First-principles data

hexagonal Ba1 Cd1 O1 Po1 [#186] by r2SCAN + SOC -> valence spin splitting 0.00 meV, conduction spin splitting 67 meV, conduction spin splitting coefficient α 1.7 eV Å
orthorhombic Ag1 Cd1 Cl5 K2 [#36] by r2SCAN + SOC -> valence spin splitting 100 meV, valence spin splitting coefficient α 0.46 eV Å, conduction spin splitting 0.00 meV
monoclinic Ba1 Cu1 Sb1 Se3 [#11] by r2SCAN + SOC -> valence spin splitting 0.00 meV, valence spin splitting coefficient α 0.00 eV Å, conduction spin splitting 0.00 meV, conduction spin splitting coefficient α 0.00 eV Å
hexagonal Cs3 H9 Ir2 [#194] by r2SCAN + SOC -> valence spin splitting 0.00 meV, valence spin splitting coefficient α 0.00 eV Å, conduction spin splitting 0.00 meV, conduction spin splitting coefficient α 0.00 eV Å
pyrochlore Y$_2$Ti$_2$O$_7$ by r2SCAN + SOC -> valence spin splitting 0.00 meV, valence spin splitting coefficient α 0.00 eV Å, conduction spin splitting 0.00 meV, conduction spin splitting coefficient α 0.00 eV Å
tetragonal I5 K4 Tl1 [#87] by r2SCAN + SOC -> valence spin splitting 0.00 meV, valence spin splitting coefficient α 0.00 eV Å, conduction spin splitting 0.00 meV, conduction spin splitting coefficient α 0.00 eV Å
monoclinic Li1 Se3 Tl1 Zr1 [#11] by r2SCAN + SOC -> valence spin splitting 0.00 meV, valence spin splitting coefficient α 0.00 eV Å, conduction spin splitting 0.00 meV, conduction spin splitting coefficient α 0.00 eV Å
trigonal Cl6 Rb1 Y1 Zn1 [#163] by r2SCAN + SOC -> valence spin splitting 0.00 meV, valence spin splitting coefficient α 0.00 eV Å, conduction spin splitting 0.00 meV, conduction spin splitting coefficient α 0.00 eV Å
SbOBr [C2/m] by r2SCAN + SOC -> valence spin splitting 0.00 meV, valence spin splitting coefficient α 0.00 eV Å, conduction spin splitting 0.00 meV, conduction spin splitting coefficient α 0.00 eV Å
rhombohedral I3 S24 Sb1 [#160] by r2SCAN + SOC -> valence spin splitting 0.00 meV, conduction spin splitting 0.00 meV
C18H16ClN2OP [P-1] by r2SCAN + SOC -> valence spin splitting 0.00 meV, valence spin splitting coefficient α 0.00 eV Å, conduction spin splitting 0.00 meV, conduction spin splitting coefficient α 0.00 eV Å
triclinic C$_{20}$H$_{14}$F$_4$I$_2$N$_4$O$_2$ [#2] by r2SCAN + SOC -> valence spin splitting 0.00 meV, valence spin splitting coefficient α 0.00 eV Å, conduction spin splitting 0.00 meV, conduction spin splitting coefficient α 0.00 eV Å